Calculations on a ZnPS3/SnSe2 van der Waals heterostructure with HSE06 with r2SCAN's spin-orbit shift yield a calculated band gap E_g of SnSe2 of 1.45 eV and a calculated band gap E_g of ZnPS3 of 3.43 eV.
With r2SCAN meta-GGA, we obtain for Sc2CuAuC in #123 a Cu quadrupolar coupling constant C_Q (absolute value) of 44.2 MHz, a frequency of the uppermost Cu NQR line of 22.1 MHz, an electric field gradient V_zz at C of 1.26 ×10²¹ V/m² and an EFG asymmetry parameter η at the C site of 0.00.
With r2SCAN+rVV10, we obtain for the (010) surface plane of AlCl3 in #12 (terminated by 2 Cl over Al, from the bulk band edges) an E_vac − E_VBM of 9.30 eV.
With r2SCAN meta-GGA, we obtain for NiPdAg in #129 a n(Ni 3d) per atom summed over filled states of 8.8, a nickel 3d band centre (filled states only, Fermi level at zero) of -1.98 eV, a n(Pd 4d) per atom summed over filled states of 9.4, a palladium 4d band centre (filled states only, Fermi level at zero) of -2.66 eV, a n(Ag 4d) per atom summed over filled states of 9.9 and a silver 4d band centre (filled states only, Fermi level at zero) of -4.62 eV.
Calculations on Ba3Sr3Pd4 in #38 with r2SCAN meta-GGA yield a plasma frequency ω_p of 1.40 eV, an rms electron group velocity at E_F of 2.96 ×10⁵ m/s, an electrical resistivity times electron MFP of 77.5 ×10⁻¹⁶ Ω m², a ħω_p,min of 1.38 eV, a maximum plasma energy ħω_p of 1.43 eV and a resistivity–mean free path product along the best axis of 74.0 ×10⁻¹⁶ Ω m².
Calculations on LuPdAl in P-62m with r2SCAN meta-GGA yield a G-modulus of 28.9 GPa, an elastic modulus of 79.7 GPa, a Poisson's coefficient ν of 0.38, a crystal density of 9.03 g/cm3, a bulk modulus of 111 GPa and an A_U of 4.9.
With r2SCAN meta-GGA, we obtain for Rb2KVH6 in #225 a volume per atom of 16.9 Å³/atom.
Calculations on FeAs3O9 in #9 (for T = 300 K) with r2SCAN+U yield a frequency at 50% cumulative lattice thermal conductivity of 42 1/cm and a frequency at 90% cumulative lattice thermal conductivity of 128 1/cm.